Calculated properties

Calculations on Zn-vacancy-assisted migration of Zn-site Sc in wurtzite ZnO (1- charge state) with HSE06 (remark: this method missed its lab check) yield a migration barrier in the (0 0 1) plane of 1.26 eV. Calculations on diffusion of interstitial N in zinc-blende GaAs (neutral charge state, unpaired electrons: 1) with r2SCAN yield an energy barrier for migration in three dimensions of 1.20 eV.